Simulation summary

When AgTi₄ (#139) (at the lattice parameters of AgAl₄) is calculated with DFT (PBEsol), the wavenumber of the lowest-lying optical phonon at the Brillouin zone centre (negative if imaginary) is 102.5 1/cm.
When Sc₃Si₅ (#189) is calculated with HSE06 hybrid DFT, the wavenumber of the lowest-lying optical phonon at the Brillouin zone centre (negative if imaginary) is 139.9 1/cm.
When In3SbSe2 (I4/mmm) (+2.4% uniaxial strain along [110]) is calculated with MACE-MPA-0 (machine-learned potential), the wavenumber of the lowest-lying optical phonon at the Brillouin zone centre (negative if imaginary) is -37.08 1/cm.
When Ta₂Co₃Au₂ (#166) is calculated with MACE-MPA-0 (machine-learned potential), the wavenumber of the lowest-lying optical phonon at the Brillouin zone centre (negative if imaginary) is 76.37 1/cm.
When ordered Sc₀.₅In₀.₂₅Ga₀.₂₅N (#6) is calculated with PBE0, the wavenumber of the lowest-lying optical phonon at the Brillouin zone centre (negative if imaginary) is 111.3 1/cm.
When BaZnGa₂Mg (#119) is calculated with SevenNet-0 (machine-learned potential), the wavenumber of the lowest-lying optical phonon at the Brillouin zone centre (negative if imaginary) is 47.05 1/cm.
We ran DFT-LDA on CsHO (#36) (+3% equibiaxial strain in (001)) and found that its wavenumber of the lowest-lying optical phonon at the Brillouin zone centre (negative if imaginary) is 67.50 1/cm.
When AlSn3Cu2 (Fmm2) (-2.4% uniaxial strain along [010]) is calculated with r2SCAN meta-GGA, the wavenumber of the lowest-lying optical phonon at the Brillouin zone centre (negative if imaginary) is 72.48 1/cm.
When Ba₂FeWO₆ double perovskite (#225) is calculated with PET-OMat-S (machine-learned potential), the wavenumber of the lowest-lying optical phonon at the Brillouin zone centre (negative if imaginary) is 107.1 1/cm.
When ScPtCu (#63) is calculated with DFT (PBEsol), the wavenumber of the lowest-lying optical phonon at the Brillouin zone centre (negative if imaginary) is 84.53 1/cm, the electron-phonon mass enhancement parameter λ is 0.290 and the average distance an electron travels between collisions at 300 K is 7.297 nm.
We ran r2SCAN meta-GGA on VPtGe (#11) (+4.5% equibiaxial strain in (100)) and found that its wavenumber of the lowest-lying optical phonon at the Brillouin zone centre (negative if imaginary) is 72.04 1/cm.
We ran DFT (PBEsol) on Li2MgZnSb2 (P-4m2) and found that its wavenumber of the lowest-lying optical phonon at the Brillouin zone centre (negative if imaginary) is 59.24 1/cm.